First-principles data

We ran r²SCAN+rVV10 on Ca12HgPb3Sn4As6Se10 [P-3m1] and found that its magnetic moment is 0.00 μB per atom. When HgGeI4 [C2/m] is calculated with r²SCAN+rVV10, the formation energy per atom is -0.29 eV per atom. We ran r²SCAN with HSE06 band edges on substitutional Cl on the O site (Cl_O) in α-SrSiO3 (crystallographic site 8f, atomic coordinates (0.22, 0.41, 0.38)) and found that its emission FWHM at 300 K for hole capture in charge state -1 is 0.82 eV. When Ru3Mn8Mo [P3m1] is calculated with r2SCAN meta-GGA, the ρλ figure of merit along the worst transport axis is 53.2 ×10⁻¹⁶ Ω m². We ran r²SCAN+rVV10 on amorphous As30Sb20Te50 (remark: a learned potential made the glass) and found that its density (d) is 5.631 g/cc, its elastic modulus is 22.904 GPa, its ⟨CN⟩ is 2.650, its average bond length is 2.753 Å and its formation energy per atom (E_form) is 0.064 eV per atom. When substitutional Te on the As site (Te_As) in MgAs4 [P4_12_12] (crystallographic site 8b, atomic coordinates (0.02, 0.9, 0.13)) is calculated with r²SCAN with HSE06 band edges (remark: further charges may be stable), the number of unpaired electrons per defect of charge +1 is 0.00 and the number of unpaired electrons per defect of charge 0 is 1. When a Pr substitutional on Cu in ordered Cu₃Ta₀.₅Nb₀.₅Se₄ [#216] is calculated with r²SCAN with HSE06 band edges (remark: further charges may be stable), the emission linewidth at 300 K for electron capture by the +2 charge state is 0.23 eV. We ran r2SCAN meta-GGA on Y2Ir4GaSi3 [P-4m2] and found that its density of electronic states at εF is 0.54 per eV per atom.